Simulation summary

Li2Mn(SO4)2·2H2O [P21/c] was studied in r2SCAN+U+rVV10 shifted to the HSE06 gap, where its RI (long-wavelength limit) equals 1.58, its electronic contribution to the dielectric constant equals 2.49, its RI at 589 nm equals 1.59, its static electronic birefringence equals 0.020, its optical birefringence at 589 nm equals 0.020 and its V-number equals 80.
Within r2SCAN with HSE06 band edges, F replacing Se (FSe) in ZnBe2Se3 [Cc] (position 4a, x/a = 0.14, y/b = 0.1, z/c = 0.39) is found to have a (+1/-1) transition level above the valence band of 1.97 eV and a (+1/-1) transition level below the conduction band of 1.56 eV.
Mg2Sc2MoWO8 [C2/m] (+1.5% axial strain in the [010] direction) was studied in optB86b-vdW (remark: not the ground state), where its maximum spin magnetic moment on a single atom equals 1.633 Bohr magnetons.
Within r2SCAN+U, RbMnF4·H2O [C2/c] is found to have a C46 of 0.2 GPa.
Within DFT-r2SCAN, La7Pt5Ag [Cmcm] is found to have a Vzz(Ag) of -3.83 ×10²¹ V/m² and an EFG asymmetry (Ag) of 0.15.
F replacing S (FS) in Cu2CdSnSe3S [Cm] (in the growth regime where the defect forms most readily) was studied in r2SCAN with HSE06 band edges, where its formation energy at the VBM for charge state +1 equals 0.61 eV, its formation energy at the VBM for charge state 0 equals 1.34 eV and its formation energy at the VBM for charge state -1 equals 2.18 eV.
Within r2SCAN+rVV10, FrZnBi [P-6m2] is found to have a reflectivity for light of wavelength 450 nm of 42 %, a reflectivity for light of wavelength 550 nm of 37 %, a reflectivity for light of wavelength 633 nm of 38 % and a reflectivity for light of wavelength 650 nm of 37 %.
C2H8N6NiS2 [P21/c] was studied in r2SCAN+rVV10, where its hydrogen 1s occupation number per atom equals 0.5, its H 1s-band center vs. VBM (occupied states) equals -8.43 eV, its sulfur 3p occupation number per atom equals 4.4 and its S 3p-band center vs. VBM (occupied states) equals -3.12 eV.
Within DFT-r2SCAN, TiMo7 [P4/mmm] is found to have a modulus of rigidity of 109 GPa, a Young's modulus E of 285 GPa, a Poisson's ratio (μ) of 0.31, a theoretical density of 9.57 g/cm^3, a modulus of hydrostatic compression of 252 GPa and a universal anisotropy index A^U of 0.34.
Sn3Zn2Te5 [R-3m] was studied in DFT-r2SCAN, where its V/N equals 28.5 Å3/atom.
Within r2SCAN+rVV10, Ba6BiSb2As [P21/c] is found to have a C46 of -0.7 GPa.
MgMo2O5 [Cmcm] was studied in Boltzmann equation in r2SCAN+U, where its mean fractional phonon linewidth ⟨Γ/ω⟩ at T = 300 K from r²SCAN+U equals 3.0 %.
CaCu2In5 [Immm] was studied in DFT-r2SCAN, where its real part of the dielectric function at 633 nm equals -22 and its imaginary part of the relative permittivity at 633 nm equals 32.
Sr2ZnP2 [Cmc21] was studied in HSE06 + spin-orbit coupling, where its thermoelectric power of the undoped crystal parallel to the a axis at 900 K equals -325 uV/K, its undoped thermopower at 900 K with ∇T along b equals 378 uV/K and its c-axis Seebeck coefficient αc (undoped, T = 900 K) equals -408 uV/K.
Within DFT-r2SCAN, Gd4Cu2O [I4/mmm] (remark: the magnetic order is undecided) is found to have a largest local moment of 7.10 Bohr magnetons, a Js of 0.00 T, a magnitude of the spin polarization at the Fermi level of 0.00 % and an energy of the lowest non-ferromagnetic order relative to the ferromagnetic state of -2 meV per magnetic atom.
Ta5Cu [C2/m] was studied in DFT-HSE06, where its heat of formation equals 0.16 eV/atom.